| compound | space group | method | magnetic moment per formula unit [μB] |
|---|---|---|---|
| Mg2Ti3O8 | #186 | HSE | 0.00 |